compound, space group, theory, result
Mn5As3, P63/mcm, r2SCAN, total spin moment per formula unit 4.21 μB
cubic Cd2 Co1 O4, No. 227, r2SCAN+U, magnetic moment per formula unit 0.00 μB